Calculated properties

BaPtZn3 in Imma; r2SCAN; Ba 5d partial density of states at the Fermi level per eV per Ba atom 1.35; Pt 5d partial density of states at the Fermi level per eV per Pt atom 0.29; Zn 3d partial density of states at the Fermi level per eV per Zn atom 0.012
Na2PdIn8 in P4/mmm; r2SCAN; Pd 4d partial density of states at the Fermi level per eV per Pd atom 0.16; In 5s partial density of states at the Fermi level per eV per In atom 0.10; In 5p partial density of states at the Fermi level per eV per In atom 0.33
Cu2O7Sr3 in I4/mmm, #139; r2SCAN; Sr 4d partial density of states at the Fermi level per eV per Sr atom 0.025; Cu 3d partial density of states at the Fermi level per eV per Cu atom 0.23; O 2p partial density of states at the Fermi level per eV per O atom 0.54
Co3NiY4 in Pmm2, #25; r2SCAN; Y 4d partial density of states at the Fermi level per eV per Y atom 0.38; Co 3d partial density of states at the Fermi level per eV per Co atom 0.34; Ni 3d partial density of states at the Fermi level per eV per Ni atom 0.27